Simulation summary

La4PdAu in P4/mcc / DFT-r2SCAN / NN La–Pd separation: 3.16 Å / NN La–Au separation: 3.23 Å
Ni4TiGeO8 in F-43m / r2SCAN+U / NN Ge–O separation: 1.79 Å / NN Ti–O separation: 1.83 Å / NN Ni–O separation: 2.05 Å
C6H6N4O in P21/c / r2SCAN+rVV10 / NN H–N separation: 1.01 Å / NN C–H separation: 1.09 Å / NN C–N separation: 1.16 Å / NN C–O separation: 1.23 Å
C20H10F2N2O2 in P21/c / r2SCAN+rVV10 / NN H–N separation: 1.03 Å / NN C–H separation: 1.08 Å / NN C–O separation: 1.24 Å / NN C–F separation: 1.35 Å / NN C–N separation: 1.36 Å / distance between nearest carbon atoms: 1.37 Å
CrGeON in Pmc21 / DFT-r2SCAN / NN Ge–N separation: 1.82 Å / NN Ge–O separation: 1.86 Å / NN Cr–O separation: 2.07 Å
NH4(H2O2)F in Pnma / r2SCAN+rVV10 / NN H–O separation: 1.00 Å / NN N–H separation: 1.03 Å / NN H–F separation: 1.53 Å
La3Ni2Si7 in Cmmm / DFT-r2SCAN / NN Ni–Si separation: 2.30 Å / NN La–Si separation: 2.97 Å
YRuAl3 in Pm-3m / DFT-r2SCAN / NN Ru–Al separation: 2.66 Å / NN Y–Al separation: 2.96 Å
C10H13BiI2O2 in C2/c / r2SCAN+rVV10 / NN H–C separation: 1.08 Å / distance between nearest carbon atoms: 1.39 Å / NN C–O separation: 1.44 Å / NN C–Bi separation: 2.23 Å / NN H–I separation: 2.98 Å
Sc3CuAu2Zn3 in P-62m / DFT-r2SCAN / NN Cu–Zn separation: 2.49 Å / NN Au–Zn separation: 2.74 Å / NN Sc–Au separation: 2.81 Å
MoCr3N in Pm-3m / DFT-r2SCAN / NN Cr–N separation: 1.94 Å / NN Mo–Cr separation: 2.74 Å
Ca2GdOsO6 in C2/m / DFT-r2SCAN / NN Os–O separation: 1.96 Å / NN Gd–O separation: 2.24 Å / NN Ca–O separation: 2.35 Å
Rh2PtGa2 in P-3m1 / DFT-r2SCAN / NN Rh–Ga separation: 2.46 Å / NN Pt–Ga separation: 2.60 Å
VFeRhZn in F-43m / DFT-r2SCAN / NN Fe–Zn separation: 2.55 Å / NN V–Fe separation: 2.55 Å / NN V–Rh separation: 2.55 Å
Cs2Ni3PuF12 in C2/m / r2SCAN+U / NN Ni–F separation: 1.96 Å / NN Pu–F separation: 2.18 Å / NN Cs–F separation: 3.18 Å
YMg3Co8 in R3m / DFT-r2SCAN / distance between nearest cobalt atoms: 2.41 Å / NN Mg–Co separation: 2.76 Å / NN Y–Co separation: 2.88 Å
Pb2B2S5 in P41212 / DFT-r2SCAN / NN B–S separation: 1.91 Å / NN Pb–S separation: 2.78 Å
MgMnHfSe4 in Imma / DFT-r2SCAN / NN Mg–Se separation: 2.53 Å / NN Hf–Se separation: 2.66 Å / NN Mn–Se separation: 2.66 Å
Mg4Pd in I41/a / DFT-r2SCAN / NN Mg–Pd separation: 2.67 Å
Ag7Au3Sb in P3m1 / DFT-r2SCAN / distance between nearest silver atoms: 2.84 Å / NN Ag–Au separation: 2.86 Å / distance between nearest gold atoms: 2.86 Å / NN Au–Sb separation: 2.88 Å
NaYZnSe3 in P21/m / r2SCAN+rVV10 / NN Zn–Se separation: 2.41 Å / NN Y–Se separation: 2.83 Å / NN Na–Se separation: 2.95 Å
Ni4CuZn in Cmmm / DFT-r2SCAN / distance between nearest nickel atoms: 2.42 Å / NN Cu–Zn separation: 2.51 Å
Ba2IrSnN in P4/mmm / r2SCAN+rVV10 / NN Ir–N separation: 1.86 Å / NN Ba–N separation: 3.01 Å / NN Ba–Sn separation: 3.54 Å
NbV2O7 in Pa-3 / r2SCAN+U / NN V–O separation: 1.72 Å / NN Nb–O separation: 1.98 Å